Calculated properties

According to r²SCAN, K2HSCl [P21/m] has a crystal density of 1.841 g/cc, an average nearest-neighbor distance of 2.291 Å, a cell parameter a of 6.453 Å, a b-axis lattice constant of 4.713 Å, a unit-cell parameter c of 8.765 Å and a conventional unit cell angle β of 96.73 deg.
According to r2SCAN+rVV10, Bi1 Ge1 S4 [P-1, #2] has a magnetic moment of 0.00 μ_B/atom.
At the r²SCAN level, Sc2MgRh4Zn [R-3m] shows a Vzz at the Sc nucleus of 0.02 ×10²¹ V/m², a Vzz at the Mg nucleus of 0.11 ×10²¹ V/m², an electric field gradient asymmetry η at the magnesium nucleus of 0.00, a Mg quadrupolar coupling constant CQ (absolute value) of 0.537 MHz, a frequency of the uppermost Mg NQR line of 0.161 MHz and a Vzz at the Zn nucleus of -0.36 ×10²¹ V/m².
According to r²SCAN, Co2 Fe1 Ir1 [Fm-3m, #225] has an Im ε_inter at ħω = 0.5 eV of 39, an Im ε_inter at ħω = 0.75 eV of 29, an Im ε_inter at ħω = 1 eV of 22, an Im ε_inter at ħω = 1.25 eV of 19, an Im ε_inter at ħω = 1.5 eV of 22 and an Im ε_inter at ħω = 2 eV of 24.
At the r2SCAN + spin-orbit coupling level, electrons in the conduction band of Ag1 Al5 Te8 [P-42m, #111] shows a thermopower S with 1e+18 carriers/cm³ at 900 K of -684 μV K⁻¹, a thermopower S with 1e+19 carriers/cm³ at 900 K of -492 μV K⁻¹, a thermopower S with 1e+20 carriers/cm³ at 900 K of -299 μV K⁻¹ and a thermopower S with 1e+21 carriers/cm³ at 900 K of -130 μV K⁻¹.
At the r²SCAN level, Al1 Pt4 Sc2 Si1 [Amm2, #38] shows a C11 of 369 GPa, a C12 of 139 GPa, a C13 of 98.6 GPa, a C22 of 211 GPa, a C23 of 160 GPa and a C33 of 226 GPa.
According to r2SCAN+rVV10, the (10-11) surface of Mg3BiSb [P3m1] (ending in Mg over Sb, from the bulk band edges) has a surface ionization potential of 3.65 eV.
At the r2SCAN with HSE06 band edges level, Zr5Si3/4H-SiC(0001) (remark: this method failed its lab check) shows a barrier height ΦBn of 0.98 eV and a barrier height ΦBp of 2.15 eV.